Task: estimate the PET-OMat-S (machine-learned potential) result for Mg2AuZn3 in R-3m.
Answer: volume 17.2 A^3/atom

Task: estimate the r2SCAN+rVV10 result for Pb(SeH)Br in C2/m.
Answer: volume 25.4 A^3/atom